Within DFT-r2SCAN, orthorhombic ScSeF in Cmcm is found to have a volume of the conventional unit cell (Z = 4) of 219.1 Å³.